First-principles data

Task: estimate the r2SCAN+rVV10 result for a-Ge–Se (16 at.% Ge and 84 at.% Se) (remark: a learned potential made the glass; this method failed its lab check; its conductivities tend to be low).
Answer: κAF at 600 K 0.131 W m⁻¹ K⁻¹

Task: estimate the r2SCAN+rVV10 result for a-Ge–Te–S (6 at.% Ge, 44 at.% Te and 50 at.% S) (remark: a learned potential made the glass; this method failed its lab check; its conductivities tend to be low).
Answer: κAF at 100 K 0.128 W m⁻¹ K⁻¹, κAF at 150 K 0.135 W m⁻¹ K⁻¹, κAF at 200 K 0.137 W m⁻¹ K⁻¹, κAF at 250 K 0.139 W m⁻¹ K⁻¹, κAF at 400 K 0.140 W m⁻¹ K⁻¹ and κAF at 500 K 0.141 W m⁻¹ K⁻¹

Task: estimate the r2SCAN+rVV10 result for a-ZnInGaSnOx (Zn:In:Ga:Sn = 62:20:13:5) (remark: a learned potential made the glass; this method failed its lab check; its conductivities tend to be low).
Answer: κAF at 100 K 0.462 W m⁻¹ K⁻¹, κAF at 150 K 0.593 W m⁻¹ K⁻¹, κAF at 200 K 0.681 W m⁻¹ K⁻¹, κAF at 250 K 0.740 W m⁻¹ K⁻¹, κAF at 400 K 0.829 W m⁻¹ K⁻¹ and κAF at 500 K 0.855 W m⁻¹ K⁻¹

Q: What does r2SCAN+rVV10 give for a-In-Zn-Sn-O (cation ratio In:Zn:Sn = 78:13:9) (remark: a learned potential made the glass; this method failed its lab check; its conductivities tend to be low)?
A: The κAF at 600 K is 0.918 W m⁻¹ K⁻¹.